Calculated properties

GaZr₃ [Pmmn, orthorhombic] by r2SCAN+SOC → energy of formation -0.31 eV/atom
PbCuHgO4 [Imma] by r2SCAN+U → mean Bader charge (Pb) 2.09 e, mean Bader charge (Cu) 1.22 e, mean Bader charge (Hg) 1.01 e, mean Bader charge (O) -1.08 e